melt-quenched amorphous Bi₀.₁₆Nb₀.₁₅Te₀.₆₉O₁.₉₉₅ was studied in r2SCAN+rVV10 (remark: a learned potential made the glass), where its density equals 5.90 g/cm³.